K4CdAs2 in R-3m, rhombohedral was studied in GGA-PBEsol, where its conventional cell volume (hexagonal axes, 21 atoms) equals 787.8 Å³.
Nb6CN5 in P-31m, trigonal was studied in PET-MAD-S 1.6 (machine-learned potential), where its volume of the unit cell (Z = 1) equals 129.7 Å³.
Co3Au3Zn2Ga4 in P4/mmm was studied in r²SCAN, where its unit cell volume equals 165.7 Å³, its number of atoms in the cell equals 12 and its volume per atom equals 13.81 Å³.
LaYGa in P4/nmm, tetragonal was studied in r²SCAN, where its unit cell volume (Z = 2) equals 177.8 Å³.
Within r2SCAN+rVV10, RbMgPS4 in I222, orthorhombic is found to have a unit-cell volume of 384.3 Å³ and a number of atoms in the cell of 14.
Within MS0, Ba3Lu2Se6 in I4/mmm, tetragonal is found to have a volume of the conventional unit cell (22 atoms) of 729.3 Å³.
Rb3MnO4 in I-42m, tetragonal was studied in GGA-PBE, where its unit-cell volume equals 346.7 Å³ and its number of formula units Z equals 2.
Within PET-OMAD-S (machine-learned potential), Y2ScGaAlN5 in Cm, monoclinic is found to have a unit-cell volume of 236.0 Å³ and a number of atoms in the cell of 20.
KAgY2F8 in P21/m, monoclinic was studied in r²SCAN, where its conventional cell volume (24 atoms) equals 322.1 Å³.
Ti2AuN in Cmcm was studied in revTPSS, where its volume of the conventional unit cell equals 209.8 Å³ and its number of formula units Z equals 4.
Within r²SCAN, Cd2Zn3Se2Te3 in Cm, monoclinic is found to have a cell volume of 571.5 Å³ and a number of formula units Z of 2.
Within GGA-PBEsol, Ca2PtNi3P4 in P-4m2, tetragonal is found to have a volume of the conventional unit cell (Z = 1) of 146.4 Å³.
baddeleyite-type hafnium oxide was studied in GGA-PBEsol, where its unit-cell volume equals 135.4 Å³ and its number of atoms in the cell equals 12.
MgP4O8 in P-1, triclinic was studied in r2SCAN+D3(BJ), where its unit cell volume equals 164.3 Å³ and its number of formula units Z equals 1.
Within DFT-LDA, NbFeP in Pnma, orthorhombic is found to have a unit cell volume of 148.0 Å³, a number of atoms in the cell of 12 and a volume per atom of 12.34 Å³.
Within PET-MAD-S 1.6+D3(BJ) (machine-learned potential), CCl3F in Pnma, orthorhombic is found to have a unit cell volume (20 atoms) of 450.3 Å³.
Within r2SCAN+rVV10, Ag2BeSiSeS3 in Pc is found to have a unit cell volume of 316.2 Å³ and a number of formula units Z of 2.
SrSn2As2 in R-3m, rhombohedral was studied in r2SCAN+rVV10, where its conventional cell volume (hexagonal axes, Z = 3) equals 412.8 Å³.
CsCa8Ga9Ta2Si6TeO42 in P1, triclinic was studied in r2SCANh, where its cell volume equals 868.7 Å³ and its number of atoms in the cell equals 69.
Within r²SCAN, Y3Cu2In4 in C2/m, monoclinic is found to have a unit-cell volume (Z = 2) of 413.1 Å³ and a volume per atom of 22.95 Å³.
Within DFT-LDA, wurtzite InSb in P63mc is found to have a unit-cell volume (Z = 2) of 132.5 Å³.
Within r²SCAN, RuNiSi in Pnma, orthorhombic is found to have a conventional cell volume (Z = 4) of 142.0 Å³ and a volume per atom of 11.84 Å³.
Cs2CoP2 in Cmcm, orthorhombic was studied in r²SCAN, where its unit cell volume (Z = 4) equals 604.2 Å³.
GaBSb2 in P-4m2, tetragonal was studied in GGA-PBE, where its unit cell volume equals 96.02 Å³ and its number of atoms in the cell equals 4.